[DFT-r2SCAN] Cs3B6H12Se4Br [P63mc], (11-20) surface, ending in Cs over 2 H and B2H2Se: specific surface energy = 0.2 J/m2
[r²SCAN+rVV10] Sr3BiN(210) [Pm-3m], top layer half a plane of SrBi, then Sr2N: specific surface energy = 1.0 J/m2
[DFT-r2SCAN] Sc3HfIrPt3BiSb3 [R3m], (11-23) surface (remark: may be polar): specific surface energy = 1.5 J/m2
[DFT-r2SCAN] ScAu2Sn [Fm-3m], (111) surface: specific surface energy = 0.6 J/m2
[DFT-r2SCAN] ScGa3S6(11-20) [P31]: specific surface energy = 0.5 J/m2
[DFT-r2SCAN] CaZrTeO6 [P-31c], (11-24) surface, ending in O over O and CaZrTeO2: specific surface energy = 1.1 J/m2
[DFT-HSE06] Ba3In2Ge2(100) [Immm], film thickness 8.9 Å (remark: doubtful: it includes the strain energy of another functional's geometry): specific surface energy = 0.7 J/m2
[HISS] Ta2PdAl3 [P63/mmc], (10-10) surface, 4.5 Å film (remark: doubtful: it includes the strain energy of another functional's geometry): specific surface energy = 2.5 J/m2
[SCAN] PbSnTe2(11-20) [R-3m], film thickness 6.7 Å (remark: doubtful: it includes the strain energy of another functional's geometry): specific surface energy = 0.5 J/m2
[DFT-HSE06] V2MoB4 [Immm], (100) surface, 7.5 Å film (remark: doubtful: it includes the strain energy of another functional's geometry): specific surface energy = 3.7 J/m2
[r²SCAN+rVV10] In3SbTe3(010) [Cm]: specific surface energy = 0.4 J/m2
[DFT-r2SCAN] Sc4Ga4Ti7GeNb4Sb4O48(010) [Cm]: specific surface energy = 1.1 J/m2
[DFT-r2SCAN] B2PN(110) [I-42d]: specific surface energy = 1.5 J/m2
[r²SCAN+rVV10] Mg2OsH4(100) [Cmcm]: specific surface energy = 1.0 J/m2
[DFT-HSE06] NiAgCu2(11-20) [R3m], film thickness 6.6 Å (remark: doubtful: it includes the strain energy of another functional's geometry): specific surface energy = 1.0 J/m2
[DFT (LDA)] CaMg3Zn(010) [P21/m], film thickness 8.5 Å (remark: doubtful: it includes the strain energy of another functional's geometry): specific surface energy = 0.8 J/m2
[SevenNet-l3i5 (machine-learned potential)] TlCdAsBr6(11-20) [P312], film thickness 3.5 Å: specific surface energy = 0.1 J/m2
[DFT-r2SCAN] NaTiWCo2As3(11-20) [P3m1], spin-restricted: specific surface energy = 1.6 J/m2
[r²SCAN+U+rVV10] Cs2MnCl6(111) [Fm-3m]: specific surface energy = 0.2 J/m2
[r²SCAN+U] BaV3O8 [P21/m], (001) surface, ending in O over Ba: specific surface energy = 0.5 J/m2
[r²SCAN+rVV10] rock-salt tin monotelluride(110) [Fm-3m]: specific surface energy = 0.4 J/m2
[DFT-r2SCAN] Ti5VC3 [C2/m], (010) surface, ending in 3 Ti over Ti4V2C6: specific surface energy = 2.7 J/m2
[DFT-r2SCAN] Y2Rh2In(001) [Immm], top layer Y, then Rh2In: specific surface energy = 1.3 J/m2
[DFT-r2SCAN] ordered In0.25Al0.75P(010) [Pmn21]: specific surface energy = 0.8 J/m2
[DFT-r2SCAN] Li2Ta3N5(001) [C2/m]: specific surface energy = 1.4 J/m2
[r²SCAN+rVV10] Ag2CdGeS4(103) [I-4]: specific surface energy = 0.6 J/m2
[DFT-r2SCAN] Dy2RhGa3 [Cm], (31-2) surface: specific surface energy = 1.2 J/m2
[DFT-r2SCAN] Mg16OS15(100) [I-43m]: specific surface energy = 1.3 J/m2
[DFT-r2SCAN] V6IrSi(114) [P-4m2]: specific surface energy = 3.0 J/m2
[DFT-r2SCAN] Hf2CoIn(331) [Fm-3m]: specific surface energy = 1.6 J/m2
[DFT-r2SCAN] CoNiPt(011) [Imm2]: specific surface energy = 2.2 J/m2
[DFT-HSE06] W4C3 [R-3m], (11-20) surface, 4.5 Å film (remark: doubtful: it includes the strain energy of another functional's geometry): specific surface energy = 2.6 J/m2